When Ba1 Cr1 F4(001) [I4/mcm, tetragonal] (a half-occupied layer of Cr termination above 2 F) is calculated with r2SCAN+U, the mean in-plane tensile surface stress is -1.4 N/m. When Co1 Ga5 [I4/mcm, tetragonal] is calculated with r2SCAN (remark: metallic, and in good metals electrons carry most of the heat), the B/G is 2.33, the longitudinal sound velocity v_L is 4.58 km s⁻¹, the shear sound velocity is 2.39 km s⁻¹, the average sound velocity is 2.68 km s⁻¹, the Debye characteristic temperature is 319 K and the κ_min is 0.84 W/(m·K). We ran r2SCAN+rVV10 on the (010) surface of Cu2MgSiS4 [Pmn21] and found that its E_surf is 0.41 J/m^2. We ran r2SCAN on As1 Na1 Zn1 [P4/nmm, tetragonal] and found that its Zn 3d PDOS per atom integrated over occupied states is 10, its Zn 3d-band center vs. VBM (occupied states) is -7.45 eV, its As 4s PDOS per atom integrated over occupied states is 1.8, its As 4s-band center vs. VBM (occupied states) is -10.72 eV, its As 4p PDOS per atom integrated over occupied states is 4.7 and its As 4p-band center vs. VBM (occupied states) is -2.58 eV. When amorphous Ga14Si6Te80 is calculated with r2SCAN+rVV10 (remark: a learned potential made the glass), the density (d) is 5.346 g cm⁻³, the elastic modulus (E) is 20.544 GPa, the average coordination number Z is 2.657, the mean bond length is 2.706 angstrom and the formation energy per atom (E_form) is -0.042 eV per atom. We ran r2SCAN on amorphous B20Co31Fe39Si10 (remark: a learned potential made the glass) and found that its mass per unit volume is 7.34 g cm⁻³. We ran vdW-DF-cx on K substituting for Na (K(Na)) in As2 Cs2 Li3 Na1 [Pm, monoclinic] (substitution level 1/4) and found that its calculated largest E_g near the Fermi energy is 0.515 eV and its calculated occupied-unoccupied gap is 0.515 eV. When Co2 Ir1 [C2/m, monoclinic] is calculated with r2SCAN, the second-order elastic constant C11 is 373 GPa, the second-order elastic constant C12 is 193 GPa, the second-order elastic constant C13 is 132 GPa, the second-order elastic constant C22 is 327 GPa, the second-order elastic constant C23 is 181 GPa and the second-order elastic constant C33 is 375 GPa. We ran HSE06 on MgHgZnCdTe4 [Cm] (-1% biaxial strain in the (010) plane) and found that its longest Cd–neighbour distance in the first coordination sphere is 2.825 angstrom and its out-of-plane strain normal to (010) is 0.949 %. We ran r2SCAN on Mo3 W5 [P4/mmm, tetragonal] and found that its density of states within about 0.2 eV of the Fermi energy is 0.450 states/eV per atom. We ran r2SCAN with the coupling to phonons on As1 Ni6 Si1 [Cmcm, orthorhombic] and found that its r2SCAN Sommerfeld coefficient is 11.88 mJ/(mol K²). We ran a dielectric-dependent hybrid + SOC on the β-Al0.5In0.5GaO3/β-AlIn0.5Ga0.5O3 interface (substrate: β-Al0.25In0.25Ga1.5O3(−201)) (remark: this method failed a lab check: barrier for holes) and found that its valence band offset of β-Al0.5In0.5GaO3 with respect to β-AlIn0.5Ga0.5O3 is 0.192 eV. We ran r2SCAN on Ruddlesden–Popper Sr4Ru3O10 [Cmce, orthorhombic] and found that its imaginary part of the interband dielectric function at 3 eV is 4.1 and its imaginary part of the interband dielectric function at 5 eV is 2.8. When Mn substituting for Be (Mn(Be)) in Be2 N3 P1 [Cmc21, orthorhombic] (at the chemical potential limit most favorable to the defect) is calculated with r2SCAN with HSE06 band edges, the formation energy at the VBM for charge state 0 is 2.01 eV, the formation energy at the VBM for charge state -1 is 7.32 eV, the formation energy at the VBM for charge state -2 is 13.08 eV and the formation energy at the VBM for charge state -3 is 19.23 eV. We ran r2SCAN + SOC on CaAl6(SO4)4(OH)12 [R-3m] and found that its spin-splitting energy ΔE (VB) is 0.00 meV, its valence-band spin-splitting coefficient α is 0.00 eV Å, its spin splitting of the conduction band is 0.00 meV and its SOC-induced spin-splitting parameter α (conduction band) is 0.00 eV Å. We ran r2SCAN on Cr1 Ru3 Si2 [P4/mmm, tetragonal] and found that its Cr 3d PDOS per atom integrated over occupied states is 4.8, its barycentre of the filled part of the Cr 3d band referenced to the Fermi energy is -2.14 eV, its Ru 4d PDOS per atom integrated over occupied states is 7.5, its barycentre of the filled part of the Ru 4d band referenced to the Fermi energy is -3.06 eV, its Si 3p PDOS per atom integrated over occupied states is 2.6 and its barycentre of the filled part of the Si 3p band referenced to the Fermi energy is -5.10 eV. We ran r2SCAN on Ca1 In1 Zn2(001) [Pmma, orthorhombic] (In termination above Ca) and found that its E_surf is 0.63 J/m^2. We ran r2SCAN+U on Fe3GaO4F4 [Pmc21] and found that its ΔE_f is -2.18 eV per atom. We ran r2SCAN+rVV10 on C4H12N14O2 [P21/c, monoclinic] and found that its C 2p PDOS per atom integrated over occupied states is 1.9, its C 2p-band center vs. VBM (occupied states) is -6.34 eV, its H 1s PDOS per atom integrated over occupied states is 0.5, its H 1s-band center vs. VBM (occupied states) is -8.11 eV, its O 2p PDOS per atom integrated over occupied states is 4.6 and its O 2p-band center vs. VBM (occupied states) is -3.01 eV. When the (100) surface of In4GaN5 [Imm2] (6.9 Å film) is calculated with HSE06, the E_surf is 1.46 J/m^2. When Ba1 Pt2 Y1 Zn2 [P-3m1, trigonal] is calculated with r2SCAN, the reflectivity (450 nm) is 43 %, the reflectivity (550 nm) is 60 %, the reflectivity (633 nm) is 62 % and the reflectivity (650 nm) is 62 %. We ran r2SCAN+rVV10 shifted to the HSE06 gap on Cl2 Cs4 F1 H1 [P2/m, monoclinic] and found that its n(0) is 1.61, its electronic dielectric constant is 2.59, its refractive index at 589 nm is 1.63, its optical birefringence (λ → ∞) is 0.008, its optical birefringence at 589 nm is 0.009 and its V_d is 37. We ran r2SCAN on Mo1 Ni1 P2 [P63/mmc, hexagonal] and found that its vibrational free energy at 50 K is 50 meV per atom, its vibrational free energy at 100 K is 48 meV per atom, its vibrational free energy at 200 K is 38 meV per atom, its vibrational free energy at 298 K is 19 meV per atom, its vibrational free energy at 600 K is -79 meV per atom and its vibrational free energy at 1000 K is -267 meV per atom. When Sr2AlV11O22 [Amm2] is calculated with r2SCAN+U, the Al 3p PDOS per atom integrated over occupied states is 0.7, the Al 3p-band center vs. VBM (occupied states) is -5.48 eV, the V 3d PDOS per atom integrated over occupied states is 3.0, the V 3d-band center vs. VBM (occupied states) is -3.16 eV, the O 2p PDOS per atom integrated over occupied states is 5.0 and the O 2p-band center vs. VBM (occupied states) is -4.59 eV. When Ga3 Ge1 Pd2 Sc2 [Cm, monoclinic] is calculated with r2SCAN, the second-order elastic constant C46 is 1.0 GPa. When Li1 O5 Pa1 V1 [C2/c, monoclinic] is calculated with r2SCAN shifted to the HSE06 gap, the refractive index at 589 nm for light polarized nearly perpendicular to the ab plane is 2.06, the refractive index for 589 nm light polarised at an angle of 7° to the a-axis is 2.25 and the b-axis refractive index at 589 nm is 2.46. We ran Boltzmann equation in r2SCAN on Al2 Ge1 N4 Zn1 [Pmn21, orthorhombic] (temperature: 300) and found that its direction-averaged lattice contribution to the thermal conductivity at 300 K from Boltzmann transport theory at the r2SCAN level is 71.44 W/(m·K), its worst-direction phonon thermal conductivity k_ph at 300 K (Boltzmann transport, r2SCAN) is 63.25 W/(m·K), its lattice thermal conductivity anisotropy ratio κ_max/κ_min at 300 K (BTE, r2SCAN) is 1.20, its r2SCAN average phonon linewidth-to-frequency ratio at 300 K is 0.4 % and its fraction of the phonon thermal conductivity carried by interband tunneling at 300 K (r2SCAN BTE) is 0.00 %. We ran MACE-MPA-0 (machine-learned potential) on stannite Cu2CdSnTe4 ([001] axis strained uniaxially by +0.8%) and found that its lowest zone-center optical phonon frequency (negative if imaginary) is 44.50 1/cm. When Ni1 Sn1 Sr1 [C2/m, monoclinic] is calculated with r2SCAN, the ΔE_f is -0.48 eV per atom. When γ′-TiCo3 is calculated with MEAM (force field), the lowest zone-center optical phonon frequency (negative if imaginary) is 173.6 1/cm. When Ce1 Cs3 F9 Rb2 [P-3m1, trigonal] is calculated with r2SCAN, the Cs 5p PDOS per atom integrated over occupied states is 5.9, the Cs 5p-band center vs. VBM (occupied states) is -5.71 eV, the Rb 4p PDOS per atom integrated over occupied states is 6.0, the Rb 4p-band center vs. VBM (occupied states) is -7.26 eV, the Ce 5d PDOS per atom integrated over occupied states is 1.2 and the Ce 5d-band center vs. VBM (occupied states) is -3.29 eV. When Ba1 Cs2 I4(100) [C2/m, monoclinic] (13.4 Å thick film) is calculated with LAK (remark: doubtful: it includes the strain energy of another functional's geometry), the E_surf is 0.12 J/m^2.